Compound & Symmetry & Case & Theory & Remark & Result & expt. \\
\hline
Co3Ga & Immm & - & r2SCAN & - & DOS at E$_F$ 0.60 per eV per atom & - \\
orthorhombic Ca$_2$SnO$_4$ (dicalcium stannate) & Pccn & - & r2SCAN & - & EFG V$_{zz}$ (Ca) 2.63 ×10²¹ V/m²; asymmetry parameter of the electric field gradient at Ca 0.61; abs(C$_Q$) for Ca 2.59 MHz; highest zero-field quadrupole resonance frequency of the Ca nuclei 0.534 MHz; EFG V$_{zz}$ (Sn) -8.53 ×10²¹ V/m²; asymmetry parameter of the electric field gradient at Sn 0.49 & - \\
Tl4CdI6 & P4/mnc & - & r²SCAN+rVV10 & - & calculated direct band gap 2.32 eV; calculated band gap with SOC 1.94 eV & band gap = 2.8 eV \\
monoclinic Y$_3$ZnGe$_3$ & C2/m & - & r2SCAN & - & mean Bader charge on yttrium atoms 1.53 e; mean Bader charge on zinc atoms -0.25 e; mean Bader charge on germanium atoms -1.45 e & - \\
rhombohedral NaTl$_2$VBr$_6$ & R$\bar{3}$ & - & r²SCAN+U+rVV10 & - & E_above_hull 18 meV atom⁻¹; theoretical density 5.40 g cm⁻³; SOC-corrected formation energy -1.111 eV atom⁻¹ & - \\
Na2Si3O7·H2O & P21/c & O 1s core level & HSE06 & - & E$_B$ measured from E$_{VBM}$ 528.16 eV & - \\
orthorhombic ZrCuAu$_2$ & Pmmn & - & r2SCAN & - & mean Bader charge on zirconium atoms 1.83 e; mean Bader charge on copper atoms 0.01 e; mean Bader charge on gold atoms -0.92 e & - \\
cubic BaCaRh$_4$ & F$\bar{4}$3m & - & r2SCAN & - & position of the reflectivity dip 400 nm; reflectance at the dip 43 % & - \\
tetragonal Ca$_3$ScPt$_4$ & P4/mmm & - & r2SCAN & - & calculated band gap with SOC 0.00 eV & - \\
triclinic CsGeTaS$_5$ & P$\bar{1}$ & - & r²SCAN+rVV10 & - & average volume of cesium atoms by Bader partitioning 36.3 Å³; average volume of germanium atoms by Bader partitioning 12.4 Å³; average volume of tantalum atoms by Bader partitioning 12.2 Å³; average volume of sulfur atoms by Bader partitioning 29.3 Å³ & - \\
orthorhombic Ca$_2$BiO$_2$(AsO$_4$) & Cmc2$_1$ & - & r2SCAN & - & heat of formation -2.31 eV atom⁻¹ & - \\
cubic TbOsGa$_3$ & Pm$\bar{3}$m & - & r2SCAN & - & shear modulus of elasticity 70.8 GPa; elastic modulus 180 GPa; negative ratio of transverse to axial strain 0.27; theoretical density 10.6 g cm⁻³; hydrostatic bulk modulus 133 GPa; universal anisotropy 0.40 & - \\
monoclinic TlBiBr$_4$ & C2/c & - & HSE06 & - & calculated direct band gap 3.56 eV; calculated band gap with SOC 2.55 eV; calculated lowest direct bandgap including spin-orbit interaction 2.71 eV & - \\
tetragonal Cu$_3$CoCr$_8$Se$_{16}$ & P$\bar{4}$m2 & - & r2SCAN & - & first-neighbor distance r(Co–Se) 2.38 angstrom; first-neighbor distance r(Cu–Se) 2.38 angstrom; first-neighbor distance r(Cr–Se) 2.51 angstrom & - \\
triclinic C$_9$H$_{12}$CuN$_4$O$_6$ & P$\bar{1}$ & - & r²SCAN+rVV10 & - & depth of the opposite-spin VBM below the overall VBM 0.11 eV; onset of opposite-spin states above the bottom of the conduction band 1.38 eV & - \\
cubic V$_6$CrGe & Pm$\bar{3}$ & - & r2SCAN & metallic, and in good metals electrons carry most of the heat & Pugh's ratio B/G 1.77; speed of sound (longitudinal) 6.80 km/s; transverse elastic wave velocity v$_t$ 3.86 km/s; average sound velocity 4.29 km/s; Debye temperature T$_D$ 541 K; minimum lattice contribution to the thermal conductivity 1.4 W/(m K) & - \\